Calculated properties

Ti2TaVSi4 (space group Pmmm) / PET-OMat-S (machine-learned potential) / unit cell volume: 116.8 Å³ / number of atoms in the cell: 8
tetragonal EuNiSnGe2 (space group I4mm) / SevenNet-l3i5 (machine-learned potential) / unit cell volume: 207.1 Å³ / number of atoms in the cell: 10
orthorhombic Al3Ga3N4Sb2 (space group Amm2) / PBE+D3(BJ) / unit cell volume: 388.8 Å³ / number of formula units Z: 2
monoclinic HgIn2TeSe3 (space group Cm) / r²SCAN / unit cell volume (14 atoms): 436.5 Å³ / volume per atom: 31.18 Å³
BaZr2S4 (space group I4/mmm) / r²SCAN+rVV10 / unit cell volume (28 atoms): 667.5 Å³
rhombohedral HfSiC2 (space group R3m) / GGA-PBEsol / unit cell volume (hexagonal axes, 12 atoms): 155.6 Å³
Ba5Mg (space group P4/mmm) / PET-OMat-S (machine-learned potential) / unit cell volume (Z = 1): 345.0 Å³
Ti2Pd2In (space group P4/mbm) / r²SCAN+SOC / unit cell volume (10 atoms): 169.4 Å³
cubic RuTeS (space group P213) / r²SCAN+rVV10 / unit cell volume: 219.8 Å³ / number of formula units Z: 4
orthorhombic Sc3Zr2Al3 (space group Immm) / r²SCAN / unit cell volume (16 atoms): 326.7 Å³
Al2SiTe (space group I-42d) / PBE0 / unit cell volume (Z = 4): 420.9 Å³
Fe4CoAl5 (space group P4/mmm) / GGA-PBEsol / unit cell volume: 114.6 Å³ / number of formula units Z: 1
trigonal RbK3(TeO3)2 (space group P-3) / r²SCAN+rVV10 / unit cell volume: 240.2 Å³ / number of atoms in the cell: 12
orthorhombic La6Tl3In (space group Pmm2) / r²SCAN / unit cell volume (10 atoms): 329.8 Å³ / volume per atom: 32.98 Å³
monoclinic Ta2Nb2P3N (space group C2) / GGA-PBEsol / unit cell volume (16 atoms): 229.9 Å³ / volume per atom: 14.37 Å³
orthorhombic Nb3B4 (space group Immm) / GGA-PBEsol / unit cell volume: 144.1 Å³ / number of formula units Z: 2